Computed values

PET-OMat-S (machine-learned potential) gives HfZrMoRh (P4mm) a unit cell volume (4 atoms) of 71.99 Å³.
r2SCAN predicts that MnBe2 (P6_3/mmc) has a unit cell volume (12 atoms) of 112.2 Å³.
PBEsol gives Ge2C3 (C2/m) a unit cell volume of 214.2 Å³, a number of formula units Z of 4 and a volume per atom of 10.71 Å³.
PBEsol predicts that Ta2Se5 (Pmmn) has a unit cell volume (Z = 2) of 434.1 Å³.
PBE+D3 gives ordered AlSe0.5S0.5 (P-6m2) a unit cell volume of 190.6 Å³ and a number of atoms in the cell of 8.
PET-OMAD-S+D3(BJ) (machine-learned potential) predicts that C2H6Zn (P21/c) has a unit cell volume of 156.1 Å³ and a number of formula units Z of 2.
PBEsol gives SrPbNb4O12 (P2/m) a unit cell volume (18 atoms) of 239.6 Å³.
r2SCAN gives LiRuP3 (P6_3/mmc) a unit cell volume of 156.3 Å³ and a number of formula units Z of 2.
WC predicts that Ti2Sb (P6_3/mmc) has a unit cell volume of 105.8 Å³ and a number of formula units Z of 2.
LDA gives SrRu2SiP (I4mm) a unit cell volume of 169.6 Å³ and a number of formula units Z of 2.
PET-MAD-S 1.6+D3(BJ) (machine-learned potential) predicts that C10H8Br2Cl2N2Pt (P-1) has a unit cell volume of 319.4 Å³ and a number of formula units Z of 1.
r2SCAN gives Sc7As3 (P6_3mc) a unit cell volume of 419.6 Å³ and a number of formula units Z of 2.
PBEsol predicts that TaV2Ni6Cd3 (Cmmm) has a unit cell volume (Z = 2) of 321.0 Å³.
LDA predicts that ordered MgSn0.5Si0.5N2 (I-4) has a unit cell volume of 191.1 Å³ and a number of atoms in the cell of 16.
r²SCAN+SOC predicts that Y2HfN3 (I4/mmm) has a unit cell volume of 161.6 Å³ and a number of atoms in the cell of 12.
r2SCAN gives Pb2PtO6 (P4_2/mnm) a unit cell volume (Z = 2) of 233.8 Å³ and a volume per atom of 12.99 Å³.